Computed values

Within r²SCAN with spin-orbit coupling, SnCdNa<sub>2</sub> in P6<sub>3</sub>/mmc is found to have an inversion energy by r2SCAN (negative if inverted) of -0.09 eV.
Ga-doped 4H-SiC (10^19.55 cm⁻³) grown at 1900 °C with an anion share of 1 was studied in VASP (PBEsol with hybrid band edges), where its log10 of the holes per cm³ equals 15.70, its log10 of the compensating charge per cm³ equals 16.96 and its supersaturation equals 0.422 eV.
Within r²SCAN+D4, Bi<sub>4</sub>S<sub>3</sub>Br<sub>6</sub> in P31m is found to have a formation energy of -0.62 eV per atom.
α-Sn in Fd-3m was studied in PET-OMAD-S (machine-learned potential), where its shear modulus (Hill average) equals 18.45 GPa, its Young's modulus (Hill average) equals 48.26 GPa, its elastic constant C11 equals 57.79 GPa, its elastic constant C12 equals 33.84 GPa, its elastic constant C44 equals 24.65 GPa and its highest zone-centre vibration of the computed cell equals 183.2 cm⁻¹. Experiment gives it a C11 of 69 GPa (cubic, single crystal), a C12 of 29.3 GPa (semiconducting form) and a C44 of 36.2 GPa (semiconducting form). Experiment gives Sn (tetragonal, I41/amd) a shear modulus of 20.38 GPa (polycrystal). Experiment gives Sn (β, I41/amd) a Young's modulus of 50 GPa.
Within r2SCAN, HgGaF4 in P2/m is found to have a magnetic moment of 0.00 μB per atom.
NiAs-type MgSe in P6<sub>3</sub>/mmc was studied in PBEsol, where its energy relative to the rocksalt structure equals 8.83 meV/atom.
Cu<sub>2</sub>Ca<sub>2</sub>Cl in P6<sub>3</sub>/mmc was studied in r²SCAN+rVV10, where its magnetic moment equals 0.00 μB per atom.
Within PBE, AgP<sub>2</sub> in P2<sub>1</sub>/c is found to have a formation energy of -0.04 eV per atom. Measurements on it find a formation enthalpy of -43.3 kJ/mol (298.15 K).